DFT results

According to r²SCAN, Y3IrO6 (R-3) has a B/G ratio of 2.81, a longitudinal acoustic velocity of 4.74 km s⁻¹, a shear-wave speed cs of 2.33 km s⁻¹, an average elastic wave velocity vm of 2.61 km s⁻¹, a Debye temperature of 327 K and a minimum lattice thermal conductivity of 0.92 W/(m·K). At the r²SCAN level, Sc4In2O9 (P-3c1, no. 165) shows a B/G ratio of 2.34, a longitudinal acoustic velocity of 7.57 km s⁻¹, a shear-wave speed cs of 3.95 km s⁻¹, an average elastic wave velocity vm of 4.42 km s⁻¹, a Debye temperature of 574 K and a minimum lattice thermal conductivity of 1.6 W/(m·K). According to r²SCAN+rVV10, Zn2InF8 (P-1, no. 2) has a B/G ratio of 2.37, a longitudinal acoustic velocity of 3.76 km s⁻¹, a shear-wave speed cs of 1.96 km s⁻¹, an average elastic wave velocity vm of 2.19 km s⁻¹, a Debye temperature of 280 K and a minimum lattice thermal conductivity of 0.79 W/(m·K). At the r²SCAN level, CaCu3Ga2Nb2O12 (Pn-3) shows a B/G ratio of 2.00, a longitudinal acoustic velocity of 7.78 km s⁻¹, a shear-wave speed cs of 4.26 km s⁻¹, an average elastic wave velocity vm of 4.75 km s⁻¹, a Debye temperature of 649 K and a minimum lattice thermal conductivity of 1.9 W/(m·K). According to r²SCAN, Y3Sc3In2 (Pmmm, no. 47) (remark: metallic, and in good metals electrons carry most of the heat) has a B/G ratio of 1.60, a longitudinal acoustic velocity of 4.49 km s⁻¹, a shear-wave speed cs of 2.62 km s⁻¹, an average elastic wave velocity vm of 2.91 km s⁻¹, a Debye temperature of 292 K and a minimum lattice thermal conductivity of 0.62 W/(m·K). At the r²SCAN level, Hf3PdPt2In2Al (Amm2, no. 38) (remark: metallic, and in good metals electrons carry most of the heat) shows a B/G ratio of 2.14, a longitudinal acoustic velocity of 4.40 km s⁻¹, a shear-wave speed cs of 2.36 km s⁻¹, an average elastic wave velocity vm of 2.63 km s⁻¹, a Debye temperature of 296 K and a minimum lattice thermal conductivity of 0.72 W/(m·K). According to r²SCAN, La4Cu3O4Se4 (I-42m, no. 121) (remark: metallic, and in good metals electrons carry most of the heat) has a B/G ratio of 1.99, a longitudinal acoustic velocity of 4.39 km s⁻¹, a shear-wave speed cs of 2.41 km s⁻¹, an average elastic wave velocity vm of 2.69 km s⁻¹, a Debye temperature of 299 K and a minimum lattice thermal conductivity of 0.72 W/(m·K). According to r²SCAN, La5Ir2O12 (C2/m) has a B/G ratio of 2.58, a longitudinal acoustic velocity of 5.44 km s⁻¹, a shear-wave speed cs of 2.75 km s⁻¹, an average elastic wave velocity vm of 3.08 km s⁻¹, a Debye temperature of 369 K and a minimum lattice thermal conductivity of 0.98 W/(m·K).